Calculated properties

At the PET-OMAD-S (machine-learned potential) level, TaSi3C3Sn (P3m1) shows a conventional cell volume (Z = 1) of 109.6 Å³.
According to r2SCAN meta-GGA, Ca<sub>2</sub>TaO<sub>4</sub> (Pbca) has a unit cell volume (Z = 4) of 373.0 Å³.
At the r2SCAN meta-GGA level, Al<sub>2</sub>B<sub>3</sub>N<sub>3</sub>P<sub>2</sub> (Cm) shows a unit cell volume (Z = 2) of 202.0 Å³.
According to optB88-vdW, RhPt (Pm-3m) has a conventional cell volume (2 atoms) of 30.60 Å³ and a volume per atom of 15.30 Å³.
According to SevenNet-l3i5 (machine-learned potential), Mg4ZnCd2O7 (Cm) has a unit-cell volume of 307.7 Å³ and a number of formula units Z of 2.
According to SCAN+rVV10, MnBiO<sub>3</sub> (Pm-3m) has a volume of the unit cell of 57.44 Å³ and a number of atoms in the cell of 5.
According to DFT (PBEsol), VMo<sub>5</sub> (Cmmm) has a volume of the unit cell of 179.0 Å³ and a number of formula units Z of 2.
According to r2SCAN meta-GGA, Co<sub>2</sub>InGe (Fm-3m) has a volume of the conventional unit cell (16 atoms) of 216.6 Å³.
According to DFT-LDA, NaRhS<sub>2</sub> (R-3m) has a unit cell volume (hexagonal axes, Z = 3) of 245.8 Å³.
At the r2SCAN meta-GGA level, RuZrNbN2 (R3m) shows a cell volume V (hexagonal axes, Z = 3) of 187.0 Å³.
At the SevenNet-0 (machine-learned potential) level, EuMgAl<sub>3</sub> (I-4m2) shows a unit-cell volume (10 atoms) of 225.7 Å³.
According to r2SCAN meta-GGA, Sr<sub>4</sub>Cu<sub>2</sub>Al<sub>3</sub> (C2/m) has a volume of the unit cell of 509.8 Å³ and a number of atoms in the cell of 18.